We ran rVV10 on trigonal PbSi2CGe2 (space group P3m1) and found that its volume of the conventional unit cell (6 atoms) is 117.8 Å³.
We ran DFT (PBEsol) on alpha-lithium gallium oxide and found that its cell volume (hexagonal axes) is 106.3 Å³ and its number of atoms in the cell is 12.